Computed values

Au4Cu2Li3 (C2/m) | PBEsol | conventional cell volume: 258.8 Å³ | number of formula units Z: 2 | volume per atom: 14.38 Å³